First-principles data

compound & space group & theory & result \\
\hline
Ca2Zn4InGe3 & P-4m2 & r2SCAN meta-GGA & density of states at the Fermi level 0.20 per eV per atom \\
TaNbGe & Fmmm & r2SCAN meta-GGA & interband part of Im ε(ω) at a photon energy of 0.5 eV 69; interband part of Im ε(ω) at a photon energy of 0.75 eV 44; interband part of Im ε(ω) at a photon energy of 1 eV 29; interband part of Im ε(ω) at a photon energy of 1.25 eV 24; interband part of Im ε(ω) at a photon energy of 1.5 eV 25; interband part of Im ε(ω) at a photon energy of 2 eV 25 \\
Mn3Pd2Au4 & P-1 & r2SCAN meta-GGA & nearest-neighbour bond length d(Mn–Pd) 2.71 Å; nearest-neighbour bond length d(Mn–Au) 2.76 Å; nearest-neighbour bond length d(Pd–Au) 2.76 Å \\
Ta6Nb5Al & Immm & r2SCAN meta-GGA & number of electrons in occupied 5d states per Ta atom 4.0; E_F-referenced center of mass of the occupied Ta 5d partial DOS -1.73 eV; number of electrons in occupied 4d states per Nb atom 4.3; E_F-referenced center of mass of the occupied Nb 4d partial DOS -1.73 eV; number of electrons in occupied 3p states per Al atom 2.3; E_F-referenced center of mass of the occupied Al 3p partial DOS -2.78 eV \\